Calculated properties

Within r2SCAN and r2SCAN+rVV10, GaSiAsS (space group No. 156) is found to have a highest LO frequency of the IR-active modes of 459 cm-1.

C$_{5}$H$_{12}$CuIN$_{2}$S (space group No. 2) was studied in r2SCAN and r2SCAN+rVV10, where its highest LO frequency of the IR-active modes equals 3158 cm-1.

Within r2SCAN, Au$_{3}$Tm$_{3}$Sb$_{4}$ (space group No. 220) is found to have a highest LO frequency of the IR-active modes of 171 cm-1.

strontium arsenide (space group No. 62) was studied in r2SCAN and r2SCAN+rVV10, where its highest LO frequency of the IR-active modes equals 202 cm-1.

Within r2SCAN, cadmium hexacyanoruthenate(II) (space group No. 162) is found to have a highest LO frequency of the IR-active modes of 2114 cm-1.

Nb$_{3}$YS$_{6}$ (space group No. 193) was studied in r2SCAN, where its highest LO frequency of the IR-active modes equals 427 cm-1.

NaSr3Be3(BO3)3F4 (space group R3m) was studied in r2SCAN, where its highest LO frequency of the IR-active modes equals 1384 cm-1.

BaZrS3 (space group Pm-3m) was studied in r2SCAN and r2SCAN+rVV10, where its highest LO frequency of the IR-active modes equals 435 cm-1.

Within r2SCAN+U and HSE06, melilite-type MnSr$_{2}$Si$_{2}$O$_{7}$ is found to have a highest LO frequency of the IR-active modes of 1068 cm-1.

Within r2SCAN, indium monosulfide (space group No. 58) is found to have a highest LO frequency of the IR-active modes of 322 cm-1.

Within PBEsol+U, CoUS3 (space group Pnma) is found to have a highest LO frequency of the IR-active modes of 372 cm-1.

Ba2BiFeO6 (space group Fm-3m) was studied in r2SCAN+U and HSE06, where its highest LO frequency of the IR-active modes equals 620 cm-1.

SiSeS (space group C2/m) was studied in r2SCAN and r2SCAN+rVV10, where its highest LO frequency of the IR-active modes equals 584 cm-1.

ScIn(PO4)2 (space group I-4m2) was studied in r2SCAN, where its highest LO frequency of the IR-active modes equals 1193 cm-1.

Within r2SCAN, α-BaSnP$_{2}$O$_{8}$ is found to have a highest LO frequency of the IR-active modes of 1202 cm-1.

Cu$_{2}$BiYO$_{2}$S$_{2}$ (space group No. 99) was studied in r2SCAN, where its highest LO frequency of the IR-active modes equals 556 cm-1.